Formula, Symmetry, Method, Result
Ca3AgSn3Bi2, P-62m, r2SCAN+rVV10, minimum Ag–Sn interatomic distance 2.90 angstrom; minimum Ca–Ag interatomic distance 3.19 angstrom; minimum Sn–Bi interatomic distance 3.21 angstrom
thallium indium titanium iodide TlIn2TiI6, "P1, #1", r2SCAN+U+rVV10, minimum Ti–I interatomic distance 2.81 angstrom; minimum Tl–I interatomic distance 3.34 angstrom; minimum In–I interatomic distance 3.41 angstrom
RbK(OH)Br, "P2_1/m, #11", r2SCAN+rVV10, minimum O–H interatomic distance 0.97 angstrom; minimum K–O interatomic distance 2.55 angstrom; minimum Rb–O interatomic distance 2.86 angstrom; minimum H–Br interatomic distance 3.05 angstrom
intermetallic ScIrPtSn, "F-43m, #216", DFT-r2SCAN, minimum Ir–Sn interatomic distance 2.82 angstrom; minimum Sc–Ir interatomic distance 2.82 angstrom; minimum Sc–Pt interatomic distance 2.82 angstrom